First-principles data

Task: estimate the r2SCAN result for Y3AuIn3Ge2 (space group P-62m).
Answer: g(EF) 0.55 per eV per atom

Q: What does r2SCAN give for cubic ScHfZnAl (space group F4̄3m, #216)?
A: The g(EF) is 0.45 per eV per atom.